First-principles data

Calculations on CrIr5As (P4/mmm) with PBEsol yield a unit-cell volume of 101.7 Å³ and a number of formula units Z of 1. Calculations on NiRu3Si8 (Pm-3m) with vdW-DF-C09 yield a unit-cell volume (Z = 1) of 177.0 Å³ and a volume per atom of 14.75 Å³.